Simulation summary

cubic BSb (boron antimonide) (#216) / DFT-r2SCAN / total spin moment: 0.00 μB per formula unit
trigonal LiTb3Al2 (#164) / DFT-r2SCAN (remark: 4f moments left out) / total spin moment: 0.00 μB per formula unit
orthorhombic HfSbTe (#71) / r2SCAN+rVV10 / total spin moment: 0.00 μB per formula unit
MnPt4Zn3 (P4/mmm) / DFT-r2SCAN / total spin moment: 4.62 μB per formula unit
tetragonal VCr2Ni9 (#123) / DFT-r2SCAN / total spin moment: 5.44 μB per formula unit
MnFe3PtNi3 (Imm2) / DFT-PBEsol (remark: another spin order may be lower) / total spin moment: 12.23 μB per formula unit
orthorhombic BaY2O4 (barium yttrium oxide) (#62) / PBE0 / total spin moment: 0.00 μB per formula unit
orthorhombic Ni2SnP (#62) / DFT-r2SCAN / total spin moment: 0.00 μB per formula unit
cubic Fe3In (#223) / r2SCAN+rVV10 (remark: another spin order may be lower) / total spin moment: 7.91 μB per formula unit
monoclinic Eu2GeSe4 (#4) / r2SCAN+rVV10 / total spin moment: 14.0 μB per formula unit
rhombohedral LuAuO2 (#166) / r2SCAN+rVV10 / total spin moment: 0.00 μB per formula unit
Li3MnFe2F12 (I41md) / r2SCAN+U / total spin moment: 0.00 μB per formula unit
Fe3Co5Ni2 (Cm) / DFT-PBEsol (remark: another spin order may be lower) / total spin moment: 16.40 μB per formula unit
tetragonal TaGeAs (#129) / DFT (LDA) / total spin moment: 0.00 μB per formula unit
tetragonal MoFeIr6 (#123) / DFT-r2SCAN / total spin moment: 0.00 μB per formula unit
triclinic Ba2PuO5(OH) (#1) / r2SCAN+U / total spin moment: 0.00 μB per formula unit
Gd2Rh6B (R3m) / DFT-r2SCAN / total spin moment: 6.85 μB per formula unit
orthorhombic Ba3Pd2Zn3 (#63) / DFT-PBEsol / total spin moment: 0.00 μB per formula unit
cubic Y2RhIr (#225) / DFT-PBEsol / total spin moment: 0.00 μB per formula unit
stibnite (diantimony trisulfide) (#62) / r2SCAN+rVV10 / total spin moment: 0.00 μB per formula unit
monoclinic Fe3CrV4O16 (#5) / r2SCAN+U / total spin moment: 0.00 μB per formula unit
tetragonal BaIrGe2Sb (#107) / DFT-r2SCAN / total spin moment: 0.00 μB per formula unit
tetragonal CuAl2O4 (copper(II) aluminate) (#111) / PBEsol+SOC (remark: another spin order may be lower) / total spin moment: 0.99 μB per formula unit
monoclinic Rb2MgUTe4 (#10) / r2SCAN+rVV10 / total spin moment: 2.0 μB per formula unit
monoclinic Li2FeSiO4 (lithium iron orthosilicate) (#4) / r2SCAN+U / total spin moment: 0.00 μB per formula unit
orthorhombic Tl2MoO6 (#60) / DFT-r2SCAN / total spin moment: 0.00 μB per formula unit
TaNbNi2Si4 (P4mm) / HSE03 (remark: another spin order may be lower) / total spin moment: 1.30 μB per formula unit
cubic CeGa (#221) / OFR2 (remark: another spin order may be lower) / total spin moment: 0.86 μB per formula unit
monoclinic LiZnBO3 (#9) / DFT-HSE06 / total spin moment: 0.00 μB per formula unit
orthorhombic BiSbO3 (#74) / DFT-PBE / total spin moment: 0.00 μB per formula unit
cubic iron monogermanide / PBE+D3 / total spin moment: 1.03 μB per formula unit
monoclinic LaYCo (#8) / DFT-r2SCAN / total spin moment: 0.00 μB per formula unit